Calculated properties

Ti2NbZn3 [P4/mmm] | r2SCAN | unscreened Drude ħω_p: 4.73 eV | minimum unscreened ħω_p over polarizations: 3.13 eV | lowest bulk plasmon energy: 15.57 eV | solar absorptance of an opaque sample: 43 % | VLT (10 nm film): 24 % | width of the energy range where the principal components of Re ε differ in sign: 0.00 eV